amorphous Mg–Cu–Ag alloy (70 at.% Mg, 24 at.% Cu and 6 at.% Ag) | r2SCAN (remark: a learned potential made the glass) | total DOS at the Fermi level 0.27 per eV per atom | γ_band 0.77 ×10⁻⁴ k_B/K per atom
amorphous W56N39Pd5 | r2SCAN (remark: a learned potential made the glass) | total DOS at the Fermi level 0.39 per eV per atom | γ_band 1.12 ×10⁻⁴ k_B/K per atom
amorphous Zr–Nb alloy (54 at.% Zr and 46 at.% Nb) | r2SCAN (remark: a learned potential made the glass; some cells are partly ordered) | total DOS at the Fermi level 1.1 per eV per atom | γ_band 3.0 ×10⁻⁴ k_B/K per atom
amorphous W–Zr alloy (52 at.% W and 48 at.% Zr) | r2SCAN (remark: a learned potential made the glass) | total DOS at the Fermi level 0.87 per eV per atom | γ_band 2.4 ×10⁻⁴ k_B/K per atom
amorphous W–Ni–Si alloy (58 at.% W, 28 at.% Ni and 14 at.% Si) | r2SCAN (remark: a learned potential made the glass) | total DOS at the Fermi level 0.64 per eV per atom | γ_band 1.8 ×10⁻⁴ k_B/K per atom
amorphous Cu–Ti alloy (74 at.% Cu and 26 at.% Ti) | r2SCAN (remark: a learned potential made the glass; some cells are partly ordered) | total DOS at the Fermi level 0.68 per eV per atom | γ_band 1.9 ×10⁻⁴ k_B/K per atom
PrAsSe in P4/nmm | r2SCAN | D(E_F) 0.14 per eV per atom | unenhanced Sommerfeld coefficient γ 1.02 mJ/(mol K²) | crystal density 6.61 g/cm3
W17O47 in P2/m | r²SCAN+U | D(E_F) 0.06 per eV per atom | unenhanced Sommerfeld coefficient γ 9.6 mJ/(mol K²) | crystal density 7.42 g/cm3 | N(E_F) with SOC 0.07 per eV per atom
amorphous Ta–Ti–B alloy (49 at.% Ta, 34 at.% Ti and 17 at.% B) | r2SCAN (remark: a learned potential made the glass) | total DOS at the Fermi level 0.83 per eV per atom | γ_band 2.3 ×10⁻⁴ k_B/K per atom
a-W–Si–N (56 at.% W, 5 at.% Si and 39 at.% N) | r2SCAN (remark: a learned potential made the glass) | total DOS at the Fermi level 0.37 per eV per atom | γ_band 1.05 ×10⁻⁴ k_B/K per atom
Sm2InGe2 in P4/mbm | r2SCAN | D(E_F) 0.42 per eV per atom | unenhanced Sommerfeld coefficient γ 4.95 mJ/(mol K²) | crystal density 7.81 g/cm3
amorphous Mg–Ta–Ni alloy (61 at.% Mg, 32 at.% Ta and 7 at.% Ni) | r2SCAN (remark: a learned potential made the glass; the alloy has partly unmixed; some cells are partly ordered) | total DOS at the Fermi level 0.56 per eV per atom | γ_band 1.6 ×10⁻⁴ k_B/K per atom
amorphous Mo–Ge alloy (79 at.% Mo and 21 at.% Ge) | r2SCAN (remark: a learned potential made the glass; some cells are partly ordered) | total DOS at the Fermi level 0.68 per eV per atom | γ_band 1.9 ×10⁻⁴ k_B/K per atom
amorphous Mo–W alloy (79 at.% Mo and 21 at.% W) | r2SCAN (remark: a learned potential made the glass; some cells are partly ordered) | total DOS at the Fermi level 0.82 per eV per atom | γ_band 2.3 ×10⁻⁴ k_B/K per atom
amorphous Zr–Al–B alloy (50 at.% Zr, 19 at.% Al and 31 at.% B) | r2SCAN (remark: a learned potential made the glass) | total DOS at the Fermi level 0.55 per eV per atom | γ_band 1.6 ×10⁻⁴ k_B/K per atom
a-Ni–B–P (52 at.% Ni, 40 at.% B and 8 at.% P) | r2SCAN (remark: a learned potential made the glass) | total DOS at the Fermi level 0.37 per eV per atom | γ_band 1.05 ×10⁻⁴ k_B/K per atom
amorphous CaZrLa alloy (atomic ratio Ca:Zr:La = 70:20:10) | r2SCAN (remark: a learned potential made the glass; the alloy has partly unmixed; some cells are partly ordered) | total DOS at the Fermi level 1.2 per eV per atom | γ_band 3.5 ×10⁻⁴ k_B/K per atom
amorphous CaAlGa alloy (atomic ratio Ca:Al:Ga = 60:30:10) | r2SCAN (remark: a learned potential made the glass) | total DOS at the Fermi level 0.61 per eV per atom | γ_band 1.7 ×10⁻⁴ k_B/K per atom
a-Cu–B–P (56 at.% Cu, 22 at.% B and 22 at.% P) | r2SCAN (remark: a learned potential made the glass) | total DOS at the Fermi level 0.25 per eV per atom | γ_band 0.72 ×10⁻⁴ k_B/K per atom
α-terbium (Tb) | r2SCAN | D(E_F) 1.19 per eV per atom | unenhanced Sommerfeld coefficient γ 2.81 mJ/(mol K²) | crystal density 8.08 g/cm3 | total moment (4f moments not included) 0.00 μB per formula unit; vs observed: Sommerfeld coefficient = 4.3 mJ/(mol K²), density = 8.23 g/cm³ (hexagonal, 298 K)
amorphous W–Ni–B–P alloy (40 at.% W, 25 at.% Ni, 10 at.% B and 25 at.% P) | r2SCAN (remark: a learned potential made the glass) | total DOS at the Fermi level 0.47 per eV per atom | γ_band 1.3 ×10⁻⁴ k_B/K per atom
amorphous W–Y–Al alloy (68 at.% W, 20 at.% Y and 12 at.% Al) | r2SCAN (remark: a learned potential made the glass; the alloy has partly unmixed) | total DOS at the Fermi level 0.72 per eV per atom | γ_band 2.0 ×10⁻⁴ k_B/K per atom
SmCuAl in P-62m | r2SCAN | D(E_F) 0.63 per eV per atom | unenhanced Sommerfeld coefficient γ 4.47 mJ/(mol K²) | crystal density 6.74 g/cm3
amorphous Ti–Zr–W–B alloy (32 at.% Ti, 26 at.% Zr, 24 at.% W and 18 at.% B) | r2SCAN (remark: a learned potential made the glass) | total DOS at the Fermi level 0.82 per eV per atom | γ_band 2.3 ×10⁻⁴ k_B/K per atom
amorphous Ni–Ti–Al–P alloy (44 at.% Ni, 27 at.% Ti, 19 at.% Al and 10 at.% P) | r2SCAN (remark: a learned potential made the glass; some cells are partly ordered) | total DOS at the Fermi level 0.65 per eV per atom | γ_band 1.8 ×10⁻⁴ k_B/K per atom
amorphous Zr–Cu alloy (62 at.% Zr and 38 at.% Cu) | r2SCAN (remark: a learned potential made the glass) | total DOS at the Fermi level 0.90 per eV per atom | γ_band 2.5 ×10⁻⁴ k_B/K per atom
amorphous Zr54W28Al18 | r2SCAN (remark: a learned potential made the glass) | total DOS at the Fermi level 0.86 per eV per atom | γ_band 2.4 ×10⁻⁴ k_B/K per atom
Tb6Dy3Tm2Th in C2/m | r2SCAN | D(E_F) 1.18 per eV per atom | unenhanced Sommerfeld coefficient γ 33.4 mJ/(mol K²) | crystal density 8.77 g/cm3 | total moment (4f moments not included) 0.00 μB per formula unit
amorphous Zr–Ti–Si alloy (62 at.% Zr, 12 at.% Ti and 26 at.% Si) | r2SCAN (remark: a learned potential made the glass) | total DOS at the Fermi level 0.87 per eV per atom | γ_band 2.4 ×10⁻⁴ k_B/K per atom
amorphous Ni–Ir–P alloy (56 at.% Ni, 28 at.% Ir and 16 at.% P) | r2SCAN (remark: a learned potential made the glass) | total DOS at the Fermi level 1 per eV per atom | γ_band 2.9 ×10⁻⁴ k_B/K per atom
amorphous Zr–Nb alloy (78 at.% Zr and 22 at.% Nb) | r2SCAN (remark: a learned potential made the glass) | total DOS at the Fermi level 1.1 per eV per atom | γ_band 3.2 ×10⁻⁴ k_B/K per atom
amorphous Mo–Cu–Al alloy (61 at.% Mo, 23 at.% Cu and 16 at.% Al) | r2SCAN (remark: a learned potential made the glass; some cells are partly ordered) | total DOS at the Fermi level 0.63 per eV per atom | γ_band 1.8 ×10⁻⁴ k_B/K per atom